Computed values

1. La6ZnSi2 (space group Ama2), spin-orbit: if heavy: DFT-r2SCAN α²F-weighted log-average phonon energy from r2SCAN, including any correction for SOC 7.2 meV, clean-limit λL (r2SCAN, SOC-corrected where applicable) 158 nm, clean-limit coherence length (r2SCAN, with any SOC correction) 13 nm, relative width of the superconducting gap distribution on the Fermi surface in r2SCAN, with any spin-orbit coupling correction 18 %, electron–phonon coupling constant times mean square phonon energy (r2SCAN, including any spin–orbit correction) 126 meV², thermodynamic critical field Hc at 0 K 116 mT